First-principles data

1. Ga₅NP₄ (#160): GGA-PBEsol unit cell volume (hexagonal axes, Z = 3) 549.8 Å³
2. Pb₅Se₄Te (#139): GGA-PBEsol unit cell volume 589.1 Å³, number of formula units Z 2
3. Ti₃SiSe₈ (#12): GFN1-xTB (tight binding) unit cell volume (Z = 2) 454.2 Å³
4. HfPt₄Se₉Te (#156): BEEF-vdW volume of the unit cell 373.7 Å³, number of formula units Z 1
5. Y₆FeTe₂ (yttrium iron telluride) (#189): GGA-PBE volume of the conventional unit cell (9 atoms) 241.7 Å³, volume per atom 26.85 Å³
6. LuCuBi₂ intermetallic (#129): r²SCAN+SOC unit cell volume (8 atoms) 190.9 Å³, volume per atom 23.86 Å³
7. YPtIn₄ intermetallic (#63): r2SCAN meta-GGA cell volume 552.7 Å³, number of atoms in the cell 24, volume per atom 23.03 Å³
8. Cd₃ZnS₃Se (#156): GGA-PBEsol unit cell volume 192.7 Å³, number of formula units Z 1
9. vanadium(IV) oxide (VO₂) (#14): GGA-PBE unit-cell volume 112.1 Å³, number of formula units Z 4
10. CuScAsCl (#160): DFT-LDA unit cell volume (hexagonal axes, Z = 3) 254.0 Å³
11. Mg₁₄CuCoO₁₆ (magnesium copper cobalt oxide) (#123): PET-OMat-S (machine-learned potential) unit-cell volume 309.6 Å³, number of atoms in the cell 32
12. RuIr intermetallic (#51): DFT-LDA unit cell volume (4 atoms) 53.80 Å³
13. AlSbSe3 (Pmc21): HSE06+D3 volume of the conventional unit cell 249.2 Å³, number of formula units Z 2
14. Mg₄AsCl₅ (#189): GGA-PBEsol unit cell volume (10 atoms) 248.8 Å³, volume per atom 24.88 Å³
15. Cd₂SSe (#123): GGA-PBE volume of the unit cell 89.26 Å³, number of formula units Z 1
16. Hf₃S₄Se₂ (#8): SevenNet-0+D3(BJ) (machine-learned potential) unit cell volume (Z = 2) 398.9 Å³
17. In₂Al₃P₃As₂ (#160): PET-MAD-S 1.6 (machine-learned potential) volume of the unit cell (hexagonal axes) 705.4 Å³, number of atoms in the cell 30
18. MgScVO₄ (magnesium scandium vanadium oxide) (#74): r2SCAN meta-GGA volume of the unit cell (28 atoms) 313.9 Å³, volume per atom 11.21 Å³
19. Mg₆Si₂NF (#225): BLYP volume of the conventional unit cell (40 atoms) 664.8 Å³, volume per atom 16.62 Å³
20. Fe₈Co₄SnGe₃ (iron cobalt tin germanide) (#215): r2SCAN meta-GGA unit cell volume 191.6 Å³, number of formula units Z 1
21. Ag₂InGaSe₄ (silver indium gallium selenide) (#82): WC conventional cell volume (16 atoms) 413.9 Å³
22. Sb₂SeTe₂ (#160): PBE+D3(BJ) unit cell volume (hexagonal axes) 443.0 Å³, number of atoms in the cell 15
23. LaLuN2 (P4/mmm): PET-OMat-S+D3(BJ) (machine-learned potential) cell volume (Z = 1) 63.32 Å³
24. PtCu₆Ge (platinum copper germanide) (#187): r2SCAN meta-GGA cell volume 99.88 Å³, number of formula units Z 1
25. Hf2TiN (Immm): GGA-PBEsol conventional cell volume (8 atoms) 126.7 Å³
26. Li9Si2Ge (Immm): DFT-LDA volume of the unit cell (24 atoms) 331.6 Å³, volume per atom 13.82 Å³
27. TaNiSi (tantalum nickel silicide) (#62): r2SCAN meta-GGA unit cell volume 158.9 Å³, number of formula units Z 4
28. D022 TiAl3 (I4/mmm): EAM (force field) (remark: doubtful: it relaxed to a cell whose proportions differ from the given one's by over 8%) cell volume 136.6 Å³, number of formula units Z 2
29. Eu₂SnCl₆ (europium tin chloride) (#189): r²SCAN+rVV10 cell volume V 217.1 Å³, number of atoms in the cell 9
30. W₄S₅Se₃ (#156): PBE+D3(BJ) cell volume 219.2 Å³, number of formula units Z 1
31. CuPt-ordered GaAs₀.₅Sb₀.₅: r2SCAN meta-GGA volume of the conventional unit cell (hexagonal axes) 310.0 Å³, number of atoms in the cell 12
32. Sr₂ZrO₂Se₂ (#139): r2SCAN meta-GGA conventional cell volume (Z = 2) 288.8 Å³